K₄CaU₃S₁₂ (space group Im3̄m, cubic) by r²SCAN+rVV10 -> mean net atomic charge of K from Bader analysis 0.87 e, mean net atomic charge of Ca from Bader analysis 1.50 e, mean net atomic charge of U from Bader analysis 2.17 e, mean net atomic charge of S from Bader analysis -0.96 e
Ba₃Pd₄In₄ (space group I4̄3m, cubic) by r²SCAN -> mean net atomic charge of Ba from Bader analysis 1.19 e, mean net atomic charge of Pd from Bader analysis -0.81 e, mean net atomic charge of In from Bader analysis -0.08 e
Fr3TeSe (space group P-6) by r²SCAN+rVV10 -> mean net atomic charge of Fr from Bader analysis 0.74 e, mean net atomic charge of Te from Bader analysis -1.44 e, mean net atomic charge of Se from Bader analysis -0.77 e
La₂Pt₄InGe₃ (space group P4̄m2, tetragonal) by r²SCAN -> mean net atomic charge of La from Bader analysis 1.67 e, mean net atomic charge of Pt from Bader analysis -1.14 e, mean net atomic charge of In from Bader analysis 0.55 e, mean net atomic charge of Ge from Bader analysis 0.23 e
YSc₂RhIn₃Ge₂ (space group Amm2, orthorhombic) by r²SCAN -> mean net atomic charge of Y from Bader analysis 1.60 e, mean net atomic charge of Sc from Bader analysis 1.52 e, mean net atomic charge of Rh from Bader analysis -1.45 e, mean net atomic charge of In from Bader analysis -0.02 e, mean net atomic charge of Ge from Bader analysis -1.56 e
NaAlSi (space group P4/nmm, tetragonal) by r²SCAN -> mean net atomic charge of Na from Bader analysis 0.82 e, mean net atomic charge of Al from Bader analysis 1.77 e, mean net atomic charge of Si from Bader analysis -2.59 e
LaFeNiSi₂ (space group I4̄m2, tetragonal) by r²SCAN -> mean net atomic charge of La from Bader analysis 1.52 e, mean net atomic charge of Fe from Bader analysis -0.10 e, mean net atomic charge of Ni from Bader analysis -0.52 e, mean net atomic charge of Si from Bader analysis -0.45 e
Pd8SnGe2 (space group Immm) by r²SCAN -> mean net atomic charge of Pd from Bader analysis -0.23 e, mean net atomic charge of Sn from Bader analysis 0.87 e, mean net atomic charge of Ge from Bader analysis 0.47 e